Within r2SCAN+rVV10, a film of Pt(111) on Ta2C(01−12) (remark: this method failed its lab check) is found to have an interfacial work of separation of 5.08 J m-2, a work of adhesion (capped at twice the metal surface energy) of 4.20 J m-2 and a contact angle θ of 0 °.

Within r2SCAN+rVV10, cubic Bi4Si3O12(100) covered by tetragonal MoSi2(001) (remark: this method failed a lab check: work of separation) is found to have an interfacial work of separation of 1.60 J m-2.

Im-3m Nb(110) on R-3 ZnPtF6(01-12) was studied in r2SCAN+rVV10 (remark: this method failed a lab check: work of separation), where its interfacial work of separation equals 5.17 J m-2.

Within r2SCAN+rVV10, cubic GaSb(111)B covered by trigonal Ti6O(0001), coincidence cell 2 (remark: this method failed a lab check: work of separation) is found to have an interfacial work of separation of 3.13 J m-2.

Within r2SCAN+rVV10, cubic GaP(110) covered by pyrite-type RuTe2(110) is found to have an interfacial work of separation of 1.14 J m-2, a shortest distance across the interface of 2.47 Å and an interfacial dipole shift of -0.465 eV.

orthorhombic Ba5Sb4(001) covered by cubic LuPd(100) was studied in r2SCAN+rVV10 (remark: this method failed a lab check: work of separation), where its interfacial work of separation equals 1.26 J m-2.

Within r2SCAN+rVV10, R-3m AgScO2(0001) on F-43m BN(110) is found to have an interfacial work of separation of 1.08 J m-2, a shortest distance across the interface of 2.09 Å and an interfacial dipole shift of -0.794 eV.

tetragonal Rb2HgO2(001) covered by cubic AlAs(110), coincidence cell 2 was studied in r2SCAN+rVV10, where its interfacial work of separation equals 0.181 J m-2, its shortest distance across the interface equals 3.66 Å and its interfacial dipole shift equals 1.25 eV.

Within r2SCAN+rVV10, tetragonal ZrO2(001) covered by cubic ZnSe(100) is found to have an interfacial work of separation of 0.45 J m-2, a shortest distance across the interface of 2.02 Å and an interfacial dipole shift of 0.73 eV.

I-4 ZnAl2Se4(100) on R3m MoS2(0001) was studied in r2SCAN+rVV10, where its interfacial work of separation equals 0.16 J m-2, its shortest distance across the interface equals 3.38 Å and its interfacial dipole shift equals -0.12 eV.

Within r2SCAN+rVV10, rhombohedral Ba3W2O9(11-23) covered by GaSe(0001) (P63/mmc) is found to have an interfacial work of separation of 0.233 J m-2, a shortest distance across the interface of 2.93 Å and an interfacial dipole shift of -0.0449 eV.

tetragonal Ca4As2O(001) covered by rock-salt MgO(100) was studied in r2SCAN+rVV10, where its interfacial work of separation equals 0.607 J m-2, its shortest distance across the interface equals 2.47 Å and its interfacial dipole shift equals -0.639 eV.

a film of Ga(010) on WSi-terminated W5Si3(110) was studied in r2SCAN+rVV10, where its interfacial work of separation equals 3.42 J m-2, its work of adhesion (capped at twice the metal surface energy) equals 2.64 J m-2, its contact angle θ equals 0 ° and its vertical distance across the interface equals 1.64 Å.

a film of Rh(001) on La-terminated La2SiO5(010) was studied in r2SCAN+rVV10 (remark: this method failed a lab check: a work of adhesion's change between two substrates), where its interfacial work of separation equals 1.28 J m-2, its work of adhesion (capped at twice the metal surface energy) equals 1.28 J m-2 and its contact angle θ equals 126 °.

W(110) on MoB(112) (α-MoB structure) was studied in r2SCAN+rVV10, where its interfacial work of separation equals 5.43 J m-2, its work of adhesion (capped at twice the metal surface energy) equals 5.43 J m-2, its contact angle θ equals 67 ° and its vertical distance across the interface equals 1.76 Å.

Within r2SCAN+rVV10, Fm-3m YN(100) on Fm-3m LiI(100) is found to have an interfacial work of separation of 0.407 J m-2, a shortest distance across the interface of 1.98 Å and an interfacial dipole shift of -0.195 eV.

Within r2SCAN+rVV10, P4/nmm LaSF(101) on R-3m KBiS2(10-11) is found to have an interfacial work of separation of 0.434 J m-2, a shortest distance across the interface of 2.76 Å and an interfacial dipole shift of 1.86 eV.

P6/mmm ThNi2(0001) on Fm-3m MgO(100) was studied in r2SCAN+rVV10 (remark: this method failed a lab check: work of separation), where its interfacial work of separation equals 0.980 J m-2.

Within r2SCAN+rVV10, cubic antiperovskite Ca3PN(110) covered by orthorhombic Pd3Te2(010) (remark: this method failed a lab check: work of separation) is found to have an interfacial work of separation of 1.56 J m-2.

tetragonal AlInP2(001) [zincblende (100)] covered by trigonal Te(10-10) was studied in r2SCAN+rVV10, where its interfacial work of separation equals 0.81 J m-2, its shortest distance across the interface equals 2.51 Å and its interfacial dipole shift equals 0.64 eV.

Within r2SCAN+rVV10, P-421m AgYTe2(001) on Fd-3m C(100) is found to have an interfacial work of separation of 1.09 J m-2, a shortest distance across the interface of 2.23 Å and an interfacial dipole shift of -1.02 eV.

wolframite-type NiWO4(010) covered by hexagonal Co(10-11) was studied in r2SCAN+rVV10 (remark: this method failed a lab check: work of separation), where its interfacial work of separation equals 1.67 J m-2.

Within r2SCAN+rVV10, I4/mmm WSi2(001) on Pm-3m Pd3Sn(100) is found to have an interfacial work of separation of 4.34 J m-2, a shortest distance across the interface of 2.27 Å and a work function difference (WSi2 minus Pd3Sn) of -0.34 eV.

cubic PbTe(110) covered by monoclinic LaTaO4(100) was studied in r2SCAN+rVV10, where its interfacial work of separation equals 0.490 J m-2, its shortest distance across the interface equals 2.43 Å and its interfacial dipole shift equals -0.392 eV.